compound; space group; functional; result
MgPb2Sn2Te5; R3m; TM; "volume of the unit cell (hexagonal axes) 932.4 Å³; number of atoms in the cell 30"
tantalum titanium nitride (Ta4TiN5); P-6m2, no. 187; SevenNet-l3i5 (machine-learned potential); volume of the unit cell (10 atoms) 107.7 Å³
sodium oxide (Na2O); P-62m, no. 189; r2SCAN; "volume of the unit cell 114.4 Å³; number of atoms in the cell 9"
tetragonal tungsten(VI) oxide; P4/ncc, no. 130; PET-MAD-S 1.6 (machine-learned potential); volume of the unit cell (Z = 4) 217.7 Å³